Within PBEsol+DMFT, AlB2-type chromium diboride (CrB2) (P6/mmm) (+1.5% biaxial strain in the (0001) plane) is found to have an electronic specific heat coefficient of 11.532 mJ/(mol K²). Experiment gives unstrained CrB2 (P6/mmm) a Sommerfeld coefficient of 13.59 mJ/(mol K²).
MoTeSe (Pnma) was studied in r2SCAN+rVV10, harmonic, where its high-to-low edge ratio of the lowest-lying vibrational band gap at the r2SCAN level (1 if no gap opens) equals 1.09, its r2SCAN-calculated energy of zero-point motion equals 33.5 meV per atom and its r²SCAN-calculated S$_{vib}$ at 298 K equals 96.3 J/(mol K).
TaMoRhPt intermetallic (Pmmm) was studied in GGA-PBEsol, where its lowest q = 0 optical phonon frequency ν$_{opt}$ (minus sign if imaginary) equals 122.1 1/cm, its average linear thermal expansion coefficient at 300 K equals 6.818 ×10⁻⁶ K⁻¹, its Gruneisen gamma at 300 K equals 2.206, its constant-pressure heat capacity at 300 K equals 97.72 J/(mol K) and its 298.15 K entropy equals 135.76 J/(mol K).
The (100) facet of LaRhNiGa$_2$ intermetallic (P4/nmm) (8.5 Å film) was studied in PBEsol+DMFT, where its electronic specific heat coefficient equals 9.745 mJ/(mol K²).
Within r²SCAN, Ba2SbO4 (I4/mmm) is found to have an energy above hull (E$_{hull}$) of 115 meV per atom, an atomisation energy per atom of 4.93 eV atom⁻¹, an electronic DOS g(E$_F$) of 0.09 per eV per atom, a Sommerfeld constant without mass enhancement of 1.54 mJ/(mol K²), a mass density of 6.34 g/cm³ and a formation energy E$_f$ calculated with spin–orbit coupling (SOC) of -2.359 eV atom⁻¹.
Within PBEsol+DMFT, A15 PtV$_3$ is found to have an electronic specific heat coefficient of 21.844 mJ/(mol K²).
Rb3Pa2O5F2 (I4/mmm) was studied in r²SCAN, where its energy above hull (E$_{hull}$) equals 45 meV per atom, its atomisation energy per atom equals 5.85 eV atom⁻¹, its electronic DOS g(E$_F$) equals 0.88 per eV per atom, its Sommerfeld constant without mass enhancement equals 25.0 mJ/(mol K²), its mass density equals 6.11 g/cm³ and its formation energy E$_f$ calculated with spin–orbit coupling (SOC) equals -3.279 eV atom⁻¹.
La$_4$Ni$_2$Ag intermetallic (Cmcm) was studied in r²SCAN, where its energy above hull (E$_{hull}$) equals 70 meV per atom, its atomisation energy per atom equals 4.16 eV atom⁻¹, its electronic DOS g(E$_F$) equals 0.80 per eV per atom, its Sommerfeld constant without mass enhancement equals 13.16 mJ/(mol K²) and its mass density equals 6.57 g/cm³.
Within PBEsol+DMFT, Ti$_3$Pt$_5$ intermetallic (P2/m) is found to have an electronic specific heat coefficient of 31.008 mJ/(mol K²).
Within PBEsol+DMFT, Mo2Au (I4/mmm) is found to have an electronic specific heat coefficient of 5.868 mJ/(mol K²).
zirconium sulfide (Zr$_2$S) (P$\bar{3}$m1) was studied in PET-OMAD-S (machine-learned potential), where its 298.15 K entropy equals 86.34 J/(mol K).
Within r2SCAN+rVV10, amorphous In79W13Si8 oxide (remark: a learned potential made the glass) is found to have a vibrational entropy at 300 K of 2.62 k_B per atom and a ZPE of 66.5 meV per atom.
GaPO$_4$ (gallium phosphate) (I$\bar{4}$) was studied in GGA-PBEsol, where its lowest q = 0 optical phonon frequency ν$_{opt}$ (minus sign if imaginary) equals 127.4 1/cm, its average linear thermal expansion coefficient at 300 K equals 7.162 ×10⁻⁶ K⁻¹, its Gruneisen gamma at 300 K equals 0.281, its constant-pressure heat capacity at 300 K equals 97.80 J/(mol K) and its 298.15 K entropy equals 106.98 J/(mol K). As measured, GaPO4 (alpha-quartz type, P3121) has a heat capacity of 92.4 J/(mol K) (single crystal, 298 K). As measured, GaPO4 (high-cristobalite, F-43m) has a linear thermal expansion coefficient of 7.17 10⁻⁶/K (powder, above the low-high cristobalite transition, high-temperature XRD). As measured, GaPO4 (trigonal, P3121) has a standard entropy of 104 J/(mol K).
Within PBEsol+DMFT, La3CoSb (Pm-3m) is found to have an electronic specific heat coefficient of 10.540 mJ/(mol K²).
HfNiCuAl intermetallic (P$\bar{3}$m1) was studied in PBEsol+DMFT, where its electronic specific heat coefficient equals 5.128 mJ/(mol K²).
chromium niobium oxide (CrNb$_2$O$_6$) (C2/c) was studied in r2SCAN+U, where its C$_V$,m at 50 K equals 22.5 J/(mol K), its C$_V$,m at 100 K equals 66.6 J/(mol K), its C$_V$,m at 200 K equals 133.2 J/(mol K), its C$_V$,m at 298 K equals 169.2 J/(mol K), its C$_V$,m at 600 K equals 207.0 J/(mol K) and its C$_V$,m at 1000 K equals 217.8 J/(mol K).